Simulation summary

According to the Bethe-Salpeter equation (on r2SCAN's bands), monoclinic Nd4B4O11F2 (space group C2/c) has a Bethe-Salpeter binding energy E_b of the first singlet exciton of 0.991 eV, a ΔE_ST of 122.5 meV, an oscillator strength of the first bright exciton along its strongest polarization direction of 1.01 per nm³, a total oscillator strength f_tot of the first bright exciton of 0.34 per nm³, a splitting between the lowest singlet and the first non-dark singlet of 0.000 meV and an energy separation from S_1 to the first bright excitonic state of 0.000 meV.